First-principles data

* magnesium monoxide (P3m1, No. 156): PET-MAD-S 1.6 (machine-learned potential) unit cell volume 142.4 Å³, number of formula units Z 6, volume per atom 11.87 Å³
* Ru5TaSc4 (P4/mmm, No. 123): r²SCAN unit cell volume (Z = 1) 161.7 Å³, volume per atom 16.17 Å³
* Ni3GeO5 (P2_1, No. 4): r2SCAN+U unit cell volume 202.0 Å³, number of atoms in the cell 18
* Co2LaAs2 (I4/mmm, No. 139): LDA unit cell volume (10 atoms) 163.1 Å³
* Pt2BaSe3 (P4_12_12, No. 92): PBE unit cell volume (Z = 4) 670.6 Å³, volume per atom 27.94 Å³
* ScSiSe3 (R-3, No. 148): HSE06+D3 unit cell volume (hexagonal axes, Z = 6) 746.3 Å³
* YCu4In (F-43m): PET-OMat-S (machine-learned potential) unit cell volume 379.2 Å³, number of formula units Z 4
* C26H42Cl4N4O (P1, No. 1): r2SCAN+rVV10 unit cell volume 676.8 Å³, number of formula units Z 1
* Ag3Cu2Pd7 (Fmmm, No. 69): r²SCAN unit cell volume (48 atoms) 717.6 Å³, volume per atom 14.95 Å³
* Pd3FeCsAs2 (I4/mmm, No. 139): r²SCAN unit cell volume 612.9 Å³, number of atoms in the cell 28, volume per atom 21.89 Å³
* GeSb4Se4 (R-3m, No. 166): r2SCAN+D4 unit cell volume (hexagonal axes) 764.6 Å³, number of atoms in the cell 27
* HgTl2SnBr4 (C2/m): PET-MAD-S 1.6 (machine-learned potential) unit cell volume 541.5 Å³, number of formula units Z 2
* Ni2PtIrSi5 (Imm2, No. 44): r²SCAN unit cell volume (18 atoms) 254.1 Å³
* Sc6GaAlN8 (P3m1): MACE-MPA-0 (machine-learned potential) (remark: doubtful) unit cell volume 204.8 Å³, number of formula units Z 1, volume per atom 12.80 Å³
* Sc2H2FBr3 (P3m1, No. 156): r2SCAN+D3(BJ) unit cell volume (Z = 1) 134.4 Å³
* Pt2GeSi (Pmn2_1, No. 31): PET-OMat-S (machine-learned potential) unit cell volume 128.5 Å³, number of formula units Z 2
* SnCl3 (C2/m): PET-OMAD-S+D3(BJ) (machine-learned potential) unit cell volume 507.2 Å³, number of atoms in the cell 16
* In2PdIrMg4 (P-6m2, No. 187): r²SCAN unit cell volume (Z = 1) 156.2 Å³
* Sn2Zn2HgTe5 (Imm2, No. 44): PBEsol unit cell volume 535.2 Å³, number of formula units Z 2
* Ta2Y4LaO12 (Cm, No. 8): HSE06 unit cell volume (Z = 2) 522.5 Å³, volume per atom 13.75 Å³
* Al2Ti3La3C2 (Fmmm, No. 69): PET-MAD-S 1.6 (machine-learned potential) unit cell volume 845.5 Å³, number of atoms in the cell 40, volume per atom 21.14 Å³
* GaNiSi (I4/mmm, No. 139): r²SCAN unit cell volume 166.4 Å³, number of formula units Z 4, volume per atom 13.87 Å³
* InVSe4 (P2/m): PBE+D3(BJ) unit cell volume 132.0 Å³, number of formula units Z 1, volume per atom 22.00 Å³
* TaCrScO7 (P2_1/c, No. 14): r2SCAN+rVV10 unit cell volume 542.0 Å³, number of formula units Z 4, volume per atom 13.55 Å³